CuTe (cupric telluride) in P-3m1 by r²SCAN -> conventional cell volume 675.6 Å³, number of formula units Z 14
ScRe3Al6B2 in P6/mmm by r²SCAN -> conventional cell volume (12 atoms) 167.6 Å³
BaZnBi2 in I4/mmm by r²SCAN -> conventional cell volume (16 atoms) 518.4 Å³
AuBiAsCl in R3m by MACE-MPA-0 (machine-learned potential) (remark: doubtful: it relaxed to a cell whose proportions differ from the given one's by over 8%) -> conventional cell volume (hexagonal axes, Z = 3) 369.5 Å³
Ag2Sn3Se8 in C2/m by r²SCAN -> conventional cell volume (26 atoms) 680.9 Å³
BaSrCu4O4 in I-4m2 by rigid-ion Morse (force field) (remark: doubtful: it relaxed to a cell whose proportions differ from the given one's by over 8%) -> conventional cell volume 298.2 Å³, number of formula units Z 2
SrAs2O6 in P-31m by r²SCAN+rVV10 -> conventional cell volume (Z = 1) 111.1 Å³
BeCaO2 in I-42d by HSE -> conventional cell volume (Z = 4) 162.7 Å³
As2SeSBr2 in Pm by r²SCAN+D3(BJ) -> conventional cell volume (6 atoms) 156.4 Å³
Cu2GaAlO4 in P-3m1 by PBE+U -> conventional cell volume (8 atoms) 87.91 Å³, volume per atom 10.99 Å³
TaNb in Cmmm by DFT-LDA -> conventional cell volume 68.54 Å³, number of atoms in the cell 4, volume per atom 17.14 Å³
MoTa3O8 in Cm by SevenNet-0 (machine-learned potential) -> conventional cell volume 339.4 Å³, number of atoms in the cell 24
In4Se3S2 in C2/m by GGA-PBEsol -> conventional cell volume 433.4 Å³, number of atoms in the cell 18
chalcopyrite AISe by GAM -> conventional cell volume 495.0 Å³, number of atoms in the cell 16, volume per atom 30.94 Å³
Sr3Al2O6 (tristrontium aluminate) in I4/mmm by r²SCAN -> conventional cell volume 283.6 Å³, number of atoms in the cell 22, volume per atom 12.89 Å³
Pa2USi in I4/mcm by r²SCAN -> conventional cell volume 335.5 Å³, number of formula units Z 4
Ni4Cu5 in I4/mmm by r²SCAN+rVV10 -> conventional cell volume 195.3 Å³, number of atoms in the cell 18
ZrSnS2Se2 in Pm by PBE+D3(BJ) -> conventional cell volume (Z = 1) 143.4 Å³
Ni13Zn3 in Amm2 by r²SCAN -> conventional cell volume (32 atoms) 348.8 Å³
C2H8ClNS in P21/c by r²SCAN+rVV10 -> conventional cell volume 537.2 Å³, number of formula units Z 4
ZrGaSb in Fdd2 by r²SCAN -> conventional cell volume (Z = 8) 493.0 Å³, volume per atom 20.54 Å³
Sn2S3Se in P-1 by rev-vdW-DF2 -> conventional cell volume 292.4 Å³, number of formula units Z 2, volume per atom 24.36 Å³
Sc2CoNiAl4 in Amm2 by r²SCAN -> conventional cell volume (Z = 2) 251.8 Å³
Bi2SiSe5 in P21/c by r²SCAN+rVV10 -> conventional cell volume 1859 Å³, number of formula units Z 8
CuSn4AuBi4 in C2 by GGA-PBE -> conventional cell volume 558.8 Å³, number of atoms in the cell 20
InSnSb in P3m1 by r²SCAN -> conventional cell volume 88.62 Å³, number of atoms in the cell 3
TiSi8N12 in Pm by r²SCAN -> conventional cell volume 451.5 Å³, number of atoms in the cell 42
HgB4O7 (mercury tetraborate) in Pmn21 by r²SCAN -> conventional cell volume (24 atoms) 196.6 Å³
CsHgBr3 in Pm-3m by r²SCAN -> conventional cell volume (5 atoms) 176.5 Å³, volume per atom 35.30 Å³
ordered Ge0.5Si0.5O2 in Cmmm by SevenNet-l3i5+D3(BJ) (machine-learned potential) -> conventional cell volume (12 atoms) 103.6 Å³
hexagonal cadmium(II) telluride by MS2 -> conventional cell volume (4 atoms) 138.2 Å³
zinc-blende InP in F-43m by AM05 -> conventional cell volume (8 atoms) 204.0 Å³